DFT results

When CsNiI3 (space group P63/mmc) is calculated with r²SCAN+U+rVV10, the sizes of spin moments (with spin-orbit coupling, Ni) is 1.53 μB.